DFT results

## TiGe<sub>3</sub>O<sub>8</sub> (#10), neutral O interstitial, 48-atom cell
DFT (r2SCAN) results
largest displacement magnitude among host-lattice atoms: 0.556 Å